DFT results

[PET-OMat-S (machine-learned potential)] LiScAs2O7 (C2): cell volume V (Z = 2) = 285.2 Å³
[r²SCAN+rVV10] Na2TiO3 (C2/c): cell volume V = 517.4 Å³, number of atoms in the cell = 48
[PBEsol] SnSiO4 (C2/m): cell volume V = 460.7 Å³, number of formula units Z = 4, volume per atom = 19.19 Å³
[PET-OMAD-S (machine-learned potential)] LiPd (P-6m2): cell volume V (Z = 1) = 26.96 Å³, volume per atom = 13.48 Å³
[r2SCAN] MgHf2Ni4Al (P-3m1): cell volume V = 116.2 Å³, number of atoms in the cell = 8
[MS-B86bl] AuPbSb (F-43m): cell volume V (Z = 4) = 322.7 Å³, volume per atom = 26.89 Å³
[revTPSS] Ir2WTiO8 (Pm): cell volume V (Z = 1) = 132.1 Å³
[r2SCAN] Sr6In2N (Fm-3m): cell volume V = 1242 Å³, number of atoms in the cell = 36, volume per atom = 34.49 Å³
[r2SCAN] AgPt2CoAl4 (Cmmm): cell volume V = 224.4 Å³, number of atoms in the cell = 16
[PBEsol] ordered Si0.5Ge0.5 (P21): cell volume V (12 atoms) = 227.9 Å³
[r²SCAN+U] ZnMnF4 (P21/c): cell volume V = 270.0 Å³, number of formula units Z = 4
[BLYP] ScCu4In (F-43m): cell volume V (Z = 4) = 378.0 Å³
[LDA] LaPt4Ag (F-43m): cell volume V = 426.8 Å³, number of atoms in the cell = 24
[HSEsol] FeBe8Ge3Si4P16 (I-4): cell volume V (64 atoms) = 1068 Å³
[HSE06] Hf4GeSi (I422): cell volume V = 228.0 Å³, number of formula units Z = 2, volume per atom = 19.00 Å³
[r2SCAN] Pd12Au3Bi (P4/mmm): cell volume V = 255.0 Å³, number of formula units Z = 1, volume per atom = 15.94 Å³
[r2SCAN] Cs2SbOF5 (I4mm): cell volume V = 392.7 Å³, number of formula units Z = 2, volume per atom = 21.82 Å³
[r2SCAN] Hf5Ru3 (P4/mmm): cell volume V (Z = 1) = 144.2 Å³, volume per atom = 18.02 Å³
[PBEsol] NiCuZn2 (Pmmm): cell volume V = 47.53 Å³, number of atoms in the cell = 4
[r²SCAN+rVV10] YBiTe3 (R-3): cell volume V (hexagonal axes) = 1093 Å³, number of formula units Z = 6
[HSE06] PbMgSnHgTe4 (P2/m): cell volume V (8 atoms) = 242.4 Å³, volume per atom = 30.29 Å³
[MACE-MPA-0 (machine-learned potential)] Hf3Bi2S3 (P-62m): cell volume V (8 atoms) = 190.6 Å³
[PBE] Ni9Ga3C (P4/mmm): cell volume V (Z = 1) = 146.7 Å³
[PET-OMat-S (machine-learned potential)] anatase titanium(IV) oxide: cell volume V (Z = 4) = 140.7 Å³
[r2SCAN] LuPtAl (Pnma): cell volume V (12 atoms) = 224.4 Å³
[PBEsol] Li2SnN2 (P-3m1): cell volume V (Z = 1) = 49.99 Å³
[HSE06+D3(BJ)] Bi2OTe2 (C2/m): cell volume V (20 atoms) = 539.0 Å³
[r2SCAN] In4PO4I (C2/m): cell volume V = 378.2 Å³, number of formula units Z = 2, volume per atom = 18.91 Å³
[PBEsol] FeCo2Ge (P4/mmm): cell volume V = 45.23 Å³, number of formula units Z = 1
[HSE06] Hf2CoCuGe2 (P3m1): cell volume V (6 atoms) = 94.06 Å³
[GAM] 3C-SiC (F-43m): cell volume V = 81.99 Å³, number of formula units Z = 4
[MACE-MPA-0 (machine-learned potential)] ScGa4N5 (I-4m2): cell volume V = 243.9 Å³, number of formula units Z = 2, volume per atom = 12.20 Å³